DFT results

Q: What does PBEsol+DMFT give for cubic Co3Si (space group Fm-3m)?
A: The largest local d moment surviving at long times in the paramagnet is 1.644 μ_B, the largest equal-time local magnetic moment of any d shell is 1.867 μ_B and the quasiparticle mass enhancement factor m*/mb is 4.660.

Q: What does r²SCAN+rVV10 give for Sb35As29S36 glass (remark: a learned potential made the glass; this method failed its lab check; its conductivities tend to be low)?
A: The Allen-Feldman thermal conductivity at 100 K is 0.145 W/(m K), the Allen-Feldman thermal conductivity at 150 K is 0.157 W/(m K), the Allen-Feldman thermal conductivity at 200 K is 0.162 W/(m K), the Allen-Feldman thermal conductivity at 250 K is 0.165 W/(m K), the Allen-Feldman thermal conductivity at 400 K is 0.169 W/(m K) and the Allen-Feldman thermal conductivity at 500 K is 0.170 W/(m K).

Task: estimate the r²SCAN+rVV10 result for Ni3Sn4(001) [C2/m] deposited on Al(100) [Fm-3m].
Answer: work of separation W_sep 2.29 J/m², minimum atom–atom distance between film and substrate 2.49 angstrom and CPD 0.152 eV

Q: What does r²SCAN+rVV10 give for cubic TaTl3Po4 (space group I-43m)?
A: The dNN(Ta–Po) is 2.69 angstrom and the dNN(Tl–Po) is 3.44 angstrom.

Q: What does r²SCAN+U give for rhombohedral AlCrF6 (space group R-3)?
A: The net spin moment is 0.38 Bohr magnetons per atom.

Q: What does BEEF-vdW, with its ensemble's spread give for Pd3Si (space group Pnma)?
A: The E_f is -0.57 eV per atom.
Experimentally, Pd3Si (Pnma) has a formation enthalpy of -252.3 kJ/mol.

Task: estimate the r2SCAN result for orthorhombic YbPtGe (space group Pnma).
Answer: maximum ρλ over the transport axes 23.9 ×10⁻¹⁶ Ω m²

Task: estimate the MS1 result for tetragonal Hf3Ga2 (space group P4/mbm).
Answer: E_f -0.50 eV per atom

Task: estimate the r²SCAN+rVV10 with HSE06 band edges result for tin on the mercury site in monoclinic Rb2Hg2SnTe4 (space group C2/m) (in the growth limit that most favours this defect) (remark: further charges may be stable).
Answer: formation energy E_f of the defect with charge +2 for a Fermi level at the top of the valence band 0.00 eV, formation energy E_f of the defect with charge +1 for a Fermi level at the top of the valence band 0.19 eV and formation energy E_f of the defect with charge 0 for a Fermi level at the top of the valence band 0.36 eV

Task: estimate the r2SCAN result for monoclinic LaHS2 (space group P21/m) (remark: doubtful).
Answer: direction-averaged hole mass mh (harmonic mean) 0.765 m₀

Task: estimate the r2SCAN result for orthorhombic Mn4FeGa (space group Amm2).
Answer: mean atomic volume 13.4 Å³ per atom

Q: What does Ziman's formula (on r²SCAN's electron-phonon coupling, with PBEsol's spin-orbit correction) give for RbY4BiTe4 (space group R3m) (spin-orbit: if heavy)?
A: The d ln ρe-ph/dT at room temperature (r2SCAN, SOC-corrected where applicable) is 0.346 % per K.